According to r2SCAN+rVV10, Y2Te5 (space group Cmcm, No. 63) has a cell volume of 827.4 Å³, a number of atoms in the cell of 28 and a volume per atom of 29.55 Å³.
At the AM05 level, fluorite-type SiO2 (space group Fm-3m, No. 225) shows a cell volume of 93.86 Å³ and a number of formula units Z of 4.
According to PET-OMat-S (machine-learned potential), CaLaPd2Si4 (space group Amm2) has a volume of the unit cell of 310.6 Å³ and a number of formula units Z of 2.
At the PBE level, InAl3SbAs3 (space group R3m) shows a unit cell volume (hexagonal axes, 48 atoms) of 1275 Å³.
According to PBE0, Ca24Mg7PdO32 (space group C2/m) has a unit cell volume (128 atoms) of 1636 Å³.
At the SevenNet-l3i5 (machine-learned potential) level, ScHfZr3AlN2 (space group P3m1, No. 156) shows a unit cell volume of 136.1 Å³ and a number of formula units Z of 1.
According to SevenNet-l3i5+D3(BJ) (machine-learned potential), BaSnO2 (space group P21/c) has a unit cell volume of 316.8 Å³ and a number of atoms in the cell of 16.
At the HSE06 level, Ni9Ga2Ge (space group P-3m1, No. 164) (remark: doubtful) shows a unit cell volume (Z = 1) of 135.6 Å³.
At the r2SCAN+rVV10 level, Cu2PSe4F (space group C2/m) shows a volume of the conventional unit cell (64 atoms) of 1406 Å³ and a volume per atom of 21.97 Å³.
At the rMS-RPBEl level, HfZr4Ag (space group P4/mmm, No. 123) shows a cell volume (6 atoms) of 131.7 Å³ and a volume per atom of 21.95 Å³.
According to r2SCAN, NbP2 (space group C2/m) has a unit cell volume (Z = 4) of 193.1 Å³ and a volume per atom of 16.09 Å³.
At the vdW-DF3-opt1 level, Sr2TeS (space group P4/mmm, No. 123) shows a volume of the conventional unit cell (4 atoms) of 126.3 Å³.
According to MACE-MPA-0 (machine-learned potential), Mo2PtNi (space group Cmmm, No. 65) has a unit cell volume of 115.6 Å³ and a number of formula units Z of 2.
According to PBEsol, Ba2CaMgCd2Bi2As2 (space group Cm) has a unit cell volume of 591.4 Å³ and a number of formula units Z of 2.
At the MACE-MPA-0 (a learned potential that was trained on PBE), at its own relaxed structure and not DFT's level, L12 YPt3 (space group Pm-3m) shows a unit cell volume of 71.08 Å³ and a number of atoms in the cell of 4.
At the r2SCAN level, LiLa2RuO6 (space group C2/m) shows a unit cell volume (Z = 2) of 241.8 Å³.